DFT results

| Formula | Symmetry | Functional | Result |
|---|---|---|---|
| Zn<sub>2</sub>HgCdSe<sub>4</sub> | P-42m, #111 | HSE06 hybrid DFT | unit cell volume 208.3 Å³; number of formula units Z 1; volume per atom 26.04 Å³ |
| TlCsTe | P3m1, #156 | PET-MAD-S 1.6 (machine-learned potential) | cell volume (Z = 1) 137.9 Å³ |